Calculated properties

At the r2SCAN meta-GGA level, Y2MgIr3Si4 [P-4m2] shows an absorptive part of the interband relative permittivity at 0.5 eV of 72, an absorptive part of the interband relative permittivity at 0.75 eV of 48, an absorptive part of the interband relative permittivity at 1 eV of 38, an absorptive part of the interband relative permittivity at 1.25 eV of 25, an absorptive part of the interband relative permittivity at 1.5 eV of 21 and an absorptive part of the interband relative permittivity at 2 eV of 13.
According to DFT (PBEsol), ordered Mg₀.₂Cd₀.₈O [I4/m, #87] (under uniaxial strain of +2% in the [100] direction) has a volume of 12.5 Å^3/atom.
At the r²SCAN shifted to the HSE06 gap level, ILaLi₂O₆ [R3̄, #148] shows a n(E ⊥ c) at 589 nm of 1.83 and a n (E ∥ c, λ = 589 nm) of 1.89.
At the r2SCAN meta-GGA level, Mg2CrGa3 [Cmcm] shows a bulk modulus B of 70 GPa.